Q: What does r2SCAN+rVV10 shifted to the HSE06 gap give for Pr6RuBr10 in P-1 (remark: 4f levels left out)?
A: The calculated onset above band gap is 0.07 eV, the direct absorption at 589 nm is 11 per μm and the efficiency of an ideal solar cell 0.5 μm thick by direct absorption is 19.7 %.

Q: What does r²SCAN give for cubic NiRh₂S₄ in Fd-3m, no. 227?
A: The density of states within about 0.4 eV of the Fermi level is 0.605 states/eV per atom.

Q: What does r2SCAN+rVV10 give for Cs3Sb2Br9 in P-3m1?
A: The formation energy is -1.35 eV per atom.

Q: What does HSE06 give for Hᵢ in monoclinic Sr₂GaSiP in P2₁/m, no. 11 (remark: further charges may be stable)?
A: The transition level above valence band (+1/-1) is 0.36 eV and the transition level below conduction band (+1/-1) is 0.08 eV.

Task: estimate the TM result for tetragonal AmOCl in P4/nmm, no. 129 (remark: doubtful).
Answer: density of states within about 0.4 eV of the Fermi level 1.308 states/eV per atom and spin polarisation near the Fermi level 100 %

Q: What does r²SCAN give for CoSn-type NiIn (remark: without LO-TO splitting)?
A: The highest zone-center phonon frequency is 245 cm⁻¹.

Q: What does r2SCAN shifted to the HSE06 gap give for CuInZrSe3 in P21/m?
A: The refractive index at 589 nm (at 6° from a) is 3.85, the refractive index at 589 nm (along b) is 4.15 and the refractive index at 589 nm (nearly perpendicular to the ab plane) is 5.35.

Task: estimate the r2SCAN+U and HSE06 result for ZnNiP4O12 in C2/c.
Answer: static dielectric constant 6.1

Task: estimate the HSE06 result for tetragonal Li₂TaNbO₆ in P4mm, no. 99.
Answer: electronic permittivity 3.91, refractive index 1.98, birefringence 0.070, reflectance below the gap 0.108 and electronic polarisability 14.6 Å³ per formula unit

Q: What does r2SCAN+rVV10 give for amorphous Sb39Se61 (remark: a learned potential made the glass)?
A: The density is 5.224 g/cm³, the Young's modulus is 18.993 GPa, the mean bond length is 2.648 Å and the formation energy is -0.184 eV/atom.

Q: What does r2SCAN+rVV10 give for trigonal GeSb₄S₇ in P-3m1, no. 164?
A: The hole mass (harmonic mean over directions) is 0.569 m_e.

Task: estimate the HSE06 result for CuSi2P3 in Cc.
Answer: calculated least direct gap 0.98 eV

Q: What does a fit to the RPA's screening (on r2SCAN's bands) give for monoclinic VO₂F in P2₁/c, no. 14?
A: The inverse range of the screening is 1.25 Å⁻¹.

Task: estimate the r2SCAN+U result for Fe6OF11 in P1.
Answer: bulk modulus 114 GPa

Q: What does r²SCAN give for the (001) face of tetragonal LaTiNbIr₂ in I-4m2, no. 119 (terminated by Ir over TiNb and, on the other side, terminated by La over Ir)?
A: The mean surface energy is 1.59 J/m² and the mean tensile surface stress averaged over directions is 1.2 N/m.

Q: What does HSE06 give for Ti_Li in LiNbO3-type LiTaO₃?
A: The zero phonon line (hole capture at charge +2) is 3.62 eV, the relaxation energy (hole capture at charge +2) is 1.19 eV, the mean phonon energy (hole capture at charge +2) is 75 meV, the lower bound on the Huang Rhys factor (hole capture at charge +2) is 16.0, the classical barrier to nonradiative capture (hole capture at charge +2) is 1.24 eV and the emission peak if radiative (hole capture at charge +2) is 2.43 eV.

Task: estimate the r2SCAN+rVV10 result for NaTlZrCl6 in P-31c.
Answer: field gradient Vzz (Na) 0.18 ×10²¹ V/m², field gradient's asymmetry (Na) 0.00, quadrupole coupling size (Na) 0.452 MHz, highest NQR line (Na) 0.226 MHz, field gradient Vzz (Tl) 0.37 ×10²¹ V/m² and field gradient's asymmetry (Tl) 0.00

Q: What does r²SCAN give for Nᵢ diffusion in rock-salt TiC?
A: The migration barrier (in all three dimensions) is 2.90 eV.

Task: estimate the HSE06 result for tetragonal Cs₄USe₄ in I-42m, no. 121.
Answer: calculated band gap 2.91 eV

Q: What does r²SCAN give for trigonal ordered Ba₀.₅Sr₀.₅SO₄ in P-3m1, no. 164?
A: The distance to the next valence band is 0.01 eV.

Task: estimate the r²SCAN result for rhombohedral YAuO₂ in R-3m, no. 166.
Answer: nearest neighbours (Au–O) 2.02 Å and nearest neighbours (Y–O) 2.28 Å

Task: estimate the r2SCAN and r2SCAN+rVV10 result for monoclinic AsSe₂ in C2, no. 5.
Answer: highest polar longitudinal frequency 279 cm-1

Q: What does r²SCAN give for tetragonal SrPdIn₂Si in I4mm, no. 107?
A: The field gradient Vzz (Si) is -1.90 ×10²¹ V/m² and the field gradient's asymmetry (Si) is 0.00.

Q: What does HSE06 give for SrCuZn2F8 in Cmmm?
A: The calculated band gap is 4.43 eV.

Q: What does r2SCAN+rVV10 give for monoclinic La₄AuAsTe₂ in P2/m, no. 10?
A: The net spin moment (with spin-orbit coupling) is 0.21 μB per formula unit.

Task: estimate the r²SCAN result for monoclinic Sr₆IrAu₃ in P2₁/c, no. 14.
Answer: nearest neighbours (Sr–Ir) 2.89 Å and nearest neighbours (Sr–Au) 3.09 Å

Task: estimate the r2SCAN+rVV10 result for WMo3Te2Se6 in P3m1.
Answer: mean phonon frequency (W) 161 cm-1, mean phonon frequency (Mo) 223 cm-1, mean phonon frequency (Te) 145 cm-1 and mean phonon frequency (Se) 189 cm-1

Q: What does HSE06 give for hexagonal Cu₅Si in P-62m, no. 189 (under uniaxial strain of -3% in the [11-20] direction, other dimensions fixed)?
A: The calculated band gap is 0.00 eV.

Q: What does r²SCAN give for tetragonal MoPt₁₂Al₃ in P4/mmm, no. 123?
A: The electrons per atom (filled shells, Mo 4d) is 5.0, the band centre from the Fermi level (filled shells, Mo 4d) is -3.64 eV, the electrons per atom (filled shells, Pt 5d) is 8.9, the band centre from the Fermi level (filled shells, Pt 5d) is -3.80 eV, the electrons per atom (filled shells, Al 3p) is 2.1 and the band centre from the Fermi level (filled shells, Al 3p) is -5.11 eV.

Q: What does r2SCAN with HSE06 band edges give for H vacancy in KSrCoH6 in F-43m (in equilibrium with the phases into which the crystal would decompose)?
A: The formation energy with Fermi level in mid gap is 0.71 eV.

Task: estimate the HSE06 result for C_As in trigonal BaMg₅As₄ in P-3m1, no. 164 (Wyckoff position 2d (1/3, 2/3, 0.39)).
Answer: transition level above valence band (0/-1) 0.01 eV and transition level below conduction band (0/-1) 1.37 eV

Q: What does r²SCAN give for a chemically disordered alloy of MnAl₀.₂₅Mg₀.₇₅Ge in P4/nmm, no. 129?
A: The volume is 17.1 Å³ per atom.